We ran r2SCAN+rVV10 on monoclinic Cs2PbThS4 (space group P2/m, no. 10) and found that its energy separation between the two highest valence bands is 0.66 eV.
When RaSe2 (space group C2/c) is calculated with r2SCAN+rVV10, the energy separation between the two highest valence bands is 0.15 eV.
When monoclinic Na2SnF4 (space group C2/c, no. 15) is calculated with DFT (r2SCAN), the energy separation between the two highest valence bands is 0.05 eV.
When rhombohedral C15H21Br3 (space group R3, no. 146) is calculated with r2SCAN+rVV10, the energy separation between the two highest valence bands is 0.01 eV.